When Li2Al2CrSbO8 [Cm] is calculated with DFT-HSE06, the largest sphere-integrated Cr moment magnitude is 2.40 Bohr magnetons.